Simulation summary

crystal & space group & system & theory & remark & result \\
\hline
hexagonal Nb6FeBi2 & P-62m, hexagonal & biaxial ε∥ = -3%, (11-20) plane & MS-B86bl & - & calculated bandgap energy 0.00 eV \\
hexagonal Mo2CrHg3B6P12(11-23) surface & P-62m, hexagonal & nonmagnetic calculation & r2SCAN meta-GGA & - & surface formation energy 1.57 J/m2 \\
tetragonal Hf2RhPt3 & P4mm, tetragonal & - & GGA-PBEsol & - & softest optical mode frequency at q = 0 (negative if unstable) 63.85 cm^-1 \\
LiNbO2(0001) [P6_3/mmc] contacted by TiAl3(101) [I4/mmm] & - & - & r²SCAN+rVV10 with HSE06 band edges & this method failed a lab check: a barrier's change between two metals on one substrate & Schottky barrier Φn 2.18 eV; Schottky barrier Φp 0.18 eV \\
CoMoN2 & P63/mmc & - & GGA-PBEsol & - & net magnetic moment μ 0.72 μB per atom \\
monoclinic MgSnN & C2/m, monoclinic & - & HSE06 hybrid DFT & - & calculated bandgap energy 0.00 eV \\
hexagonal Ca2PdGe3 & P6/mmm, hexagonal & - & r2SCAN meta-GGA & - & optical absorption per unit volume of a small spherical particle in water between 400 and 700 nm 11 μm²/μm³; optical absorption per unit volume of a small spherical particle in water between 700 and 1350 nm 10 μm²/μm³ \\
orthorhombic YAlN2(010) surface & Pna2_1, orthorhombic & film 7.0 angstroms in thickness & optB88-vdW & - & conduction band minimum below the vacuum level 2.22 eV \\